Simulation summary

hybrid DFT (HSE06) gives orthorhombic RaGeSi5N8 (space group #31) an energy of formation of -1.1 eV/atom.
DFT (r2SCAN) predicts that hexagonal PrPdHg (space group #189) has an interband ε2 (3 eV) of 14 and an interband ε2 (5 eV) of 5.7.
hybrid DFT (HSE06) gives Li_Be in tetragonal ordered BeTe0.6Se0.4 (space group #119) (2a site at (0, 0, 0)) a transition level above valence band (0/-1) of 0.11 eV and a transition level below conduction band (0/-1) of 2.55 eV.
r²SCAN+rVV10 predicts that Na2PaPuSe4 (space group P2/m) has a computed whole band gap of the insulating spin of 2.80 eV.
DFT (r2SCAN) gives tetragonal TaRu2Zn (space group #123) a states at Fermi level with spin-orbit coupling of 0.60 per eV per atom and a cohesive energy with spin-orbit coupling of 5.65 eV/atom.
DFT (r2SCAN) predicts that orthorhombic Ag2Zn4Al5 (space group #55) has an absorption of a small sphere in water (400 to 700 nm) of 5.9 μm²/μm³ and an absorption of a small sphere in water (700 to 1350 nm) of 1.2 μm²/μm³.
r²SCAN+rVV10 shifted to the HSE06 gap gives Li2PbPuCl8 (space group P-1) a refractive index at 589 nm (at 34° from b) of 1.85, a refractive index at 589 nm (at 36° from a) of 1.96 and a refractive index at 589 nm (at 15° from c) of 2.00.
DFT-PBEsol predicts that tetragonal CsCuCoS2 (space group #119) has a lattice constant a of 3.834 Å, a lattice constant c of 13.82 Å, a density of 5.225 g/cm³, a mean distance to the nearest neighbour of 2.535 Å, a shortest distance from Co to its first shell of neighbours of 2.298 Å and a longest distance from Co to its first shell of neighbours of 2.298 Å.
DFT (r2SCAN) gives B and Ru on each other's sites in WC-type RuB (charge: 0) an energy to exchange two nearby atoms of 10.39 eV.
r²SCAN+rVV10 gives a ZrAl3 (001) [I4/mmm]/ErAs (100) [Fm-3m] stack a work of separation of 2.17 J/m², a shortest distance across of 2.71 Å and a contact potential of 0.126 eV.
DFT (r2SCAN) gives orthorhombic MgZrZn10 (space group #47) a quadrupole coupling size (Zr) of 13.6 MHz and a highest NQR line (Zr) of 3.98 MHz.
HSE06+D3(BJ) predicts that 1T-NbSe2 (space group P-3m1) (+2.4% uniaxial strain along [1-100], other dimensions held) has a density of states within about 0.2 eV of the Fermi level of 0.542 states/eV per atom and a mean Fermi velocity of 5.105 10⁵ m/s.
DFT (r2SCAN) gives monoclinic Ba3Eu2Si2N6 (space group #15) an electrons per atom (filled shells, Si 3p) of 1.1, a band centre from the valence band top (filled shells, Si 3p) of -5.21 eV, an electrons per atom (filled shells, N 2p) of 4.4 and a band centre from the valence band top (filled shells, N 2p) of -3.60 eV.
DFT (LDA) gives rhombohedral CsYSe2 (space group #166) a computed smallest direct gap of 2.267 eV.
r²SCAN+rVV10 gives monoclinic Rb2SrUSe4 (space group #10) a mean Bader charge (Rb) of 0.79 e, a mean Bader charge (Sr) of 1.50 e, a mean Bader charge (U) of 2.01 e and a mean Bader charge (Se) of -1.27 e.
HSE06 + SOC predicts that holes in rhombohedral AgAu3S2 (space group #166) has a Seebeck coefficient at 600 K (doping 1e+18 per cm³) of 636 μV/K, a Seebeck coefficient at 600 K (doping 1e+19 per cm³) of 441 μV/K, a Seebeck coefficient at 600 K (doping 1e+20 per cm³) of 271 μV/K and a Seebeck coefficient at 600 K (doping 1e+21 per cm³) of 150 μV/K.